Task: estimate the r2SCAN+rVV10 result for Ge3SiTe4 in R-3m.
Answer: unit cell volume (hexagonal axes) 1336 Å³, number of formula units Z 6 and volume per atom 27.84 Å³

Task: estimate the PET-OMat-S (machine-learned potential) result for ZrCoSi4 in Amm2.
Answer: volume of the conventional unit cell (12 atoms) 171.4 Å³ and volume per atom 14.29 Å³

Q: What does revPBE give for NiMn2Zn in P4/mmm?
A: The unit-cell volume is 53.48 Å³ and the number of atoms in the cell is 4.

Task: estimate the r2SCAN meta-GGA result for Ti2TcFe in Fm-3m.
Answer: unit cell volume 223.0 Å³, number of formula units Z 4 and volume per atom 13.94 Å³

Q: What does HSE06 hybrid DFT give for Ni7Pd2 in P-62m (remark: doubtful: the cell isn't fully relaxed)?
A: The unit cell volume (Z = 1) is 115.3 Å³.

Task: estimate the optB88-vdW result for NbMn2 in P63/mmc.
Answer: unit cell volume 157.7 Å³, number of atoms in the cell 12 and volume per atom 13.14 Å³

Q: What does SevenNet-l3i5 (machine-learned potential) give for Hf3ZrSe8 in P-42m?
A: The cell volume (12 atoms) is 287.8 Å³.

Q: What does r2SCAN meta-GGA give for TcCoB2 in Pnma?
A: The volume of the unit cell (16 atoms) is 141.8 Å³.

Task: estimate the DFT (PBEsol) result for Ga2Al3 in R-3m.
Answer: unit cell volume (hexagonal axes, 15 atoms) 248.6 Å³

Q: What does r2SCAN meta-GGA give for HgAsO3 in P-31m?
A: The cell volume V (10 atoms) is 157.1 Å³.

Q: What does r2SCAN+rVV10 give for KLaTe2 in I4/mcm?
A: The cell volume V is 571.0 Å³ and the number of formula units Z is 4.

Q: What does DFT (PBE) give for TlLuF4 in R-3m?
A: The cell volume V (hexagonal axes, 18 atoms) is 310.7 Å³.

Q: What does r2SCAN+U give for scheelite-type strontium tungsten oxide?
A: The volume of the conventional unit cell is 352.1 Å³, the number of formula units Z is 4 and the volume per atom is 14.67 Å³.

Task: estimate the r2SCAN meta-GGA result for BiSb3Nb4O16 in P1.
Answer: unit-cell volume 335.7 Å³ and number of formula units Z 1

Q: What does r2SCAN meta-GGA give for Y6MgRu2 in Immm?
A: The cell volume (Z = 4) is 955.8 Å³.

Task: estimate the r2SCAN+D3(BJ) result for C12H8Br2CuN4 in P-1.
Answer: conventional cell volume (27 atoms) 316.9 Å³ and volume per atom 11.74 Å³

Task: estimate the DFT (PBEsol) result for tripotassium antimonide (K3Sb) in P63/mmc.
Answer: unit-cell volume 335.4 Å³ and number of atoms in the cell 8

Q: What does optB86b-vdW give for CuSnF8 in Cmmm?
A: The unit cell volume is 289.4 Å³ and the number of atoms in the cell is 20.

Task: estimate the DFT (PBEsol) result for zirconium titanate (ZrTiO4) in Pmma.
Answer: conventional cell volume (12 atoms) 152.9 Å³ and volume per atom 12.74 Å³

Q: What does DFT (PBEsol) give for RuIrNiSi6 in Imm2?
A: The unit cell volume is 257.9 Å³, the number of formula units Z is 2 and the volume per atom is 14.33 Å³.

Task: estimate the BLYP result for AlCu in P4/mmm.
Answer: unit cell volume (Z = 1) 27.81 Å³

Q: What does SevenNet-0 (machine-learned potential) give for Ta4Al23 in P63/mmc?
A: The unit-cell volume (Z = 2) is 932.8 Å³.

Task: estimate the DFT (PBE) result for Li2Pd4BiAsO8 in P4mm.
Answer: unit cell volume (16 atoms) 212.0 Å³

Task: estimate the r2SCAN+rVV10 result for ScPSe2S2 in P-1.
Answer: cell volume (Z = 2) 278.0 Å³ and volume per atom 23.17 Å³